Calculated properties

r²SCAN gives YNi6P4 (space group P-6m2, hexagonal) a ρλ along the worst axis of 21.3 ×10⁻¹⁶ Ω m².